compound & symmetry & system & method & remark & result \\
\hline
Sr$_{3}$BiMnO$_{6}$ & P2$_{1}$/c & - & r2SCAN+U & - & band-gap shift per unit pressure 27.0 meV/GPa; computed hydrostatic deformation potential of the gap (dE_g/dlnV) -2.30 eV; computed derivative of the smallest direct gap with respect to ln V -2.31 eV; volume dependence of the magnetic moment, ∂ln m/∂ln V 0.16; bulk modulus under hydrostatic loading 85.3 GPa \\
Rb$_{2}$TaOF$_{5}$ & I4mm & - & HSE & - & computed bandgap 7.13 eV \\
orthorhombic AuTe2I & Pmma & - & r2SCAN+SOC & The undoped crystal's own electrons and holes change the coefficient by 10 μV/K or more up to 10²⁰ per cm³ at 300 K, up to 10²⁰ at 600 K and up to 10²⁰ at 900 K, and the second set's often at heavier doping and lower temperature too. Those values hang on the overlap, and on giving electrons and holes the same relaxation time. r2SCAN can close a real gap. HSE06 gives these bands no gap & Seebeck tensor component S$_{aa}$ at room temperature without doping -45 μV K⁻¹; Seebeck tensor component S$_{aa}$ at 600 K without doping -66 μV K⁻¹; Seebeck tensor component S$_{aa}$ at 900 K without doping -49 μV K⁻¹; undoped b-axis Seebeck coefficient at room temperature 27 μV K⁻¹; undoped b-axis Seebeck coefficient at 600 K 46 μV K⁻¹; undoped b-axis Seebeck coefficient at 900 K 56 μV K⁻¹ \\
MnGa$_{3}$ & Fmmm & - & HSE & - & electronic density of states near the Fermi level (within about 0.4 eV) 0.345 states/eV per atom; spin polarization P close to the Fermi level -5.87 %; isotropic shear modulus μ (Hill approximation) 29.84 GPa; aggregate Young's modulus Y (VRH) 76.81 GPa; largest single-site spin moment (m$_{max}$) 4.282 μ_B; Poisson's ratio (Hill) 0.287 \\
YbBr$_{3}$ & C2/m & - & r2SCAN+rVV10 & - & d$_{NN}$(Yb–Br) 2.76 Å \\
CaAl & Cmcm & - & r²SCAN & - & unscreened Drude plasma energy 4.01 eV; unscreened plasma energy (minimum over polarisation directions) 3.11 eV; lowest plasmon frequency 11.70 eV; LSPR quality factor −ε′/ε″ (λ = 633 nm) 0.35; solar absorptance at zero transmittance 40 %; visible light transmittance of a 10 nm film 32 % \\
Bi$_{2}$Se$_{3}$ & P2$_{1}$/m & -3% biaxial strain in the (100) plane & GGA-PBEsol & - & minimum optical phonon frequency ω$_{min}$ at the Γ point (imaginary modes negative) 37.37 cm-1 \\
Ba$_{2}$SrNb$_{5}$O$_{15}$ & P4/mbm & - & r²SCAN & - & ρ × λ (worst axis) 114 ×10⁻¹⁶ Ω m² \\